DFT results

Pt3Ti5 (space group No. 115) was studied in WC (remark: doubtful: it includes the strain energy of another functional's geometry), where its formation energy equals -0.81 eV per atom.

arsenic trifluoride (space group No. 194) was studied in HSE06+BSE, where its binding energy of the lowest direct exciton equals 0.618 eV, its energy of the lowest bright exciton equals 4.407 eV, its onset of strong absorption (10 per μm) equals 4.217 eV, its reflectance at 589 nm equals 17.31 % and its refractive index at 589 nm equals 2.425.

Within DFT-PBEsol, Cd6SSe2Te3 (space group No. 6) is found to have an elastic Debye temperature of 173.7 K and a hole mass (harmonic mean over directions) of 0.126 m_e.

Within DFT-r2SCAN, Hf3Rh2Pd (space group Cmmm) is found to have a wavelength (dip in reflectance) of 460 nm and a reflectance (dip in reflectance) of 28 %.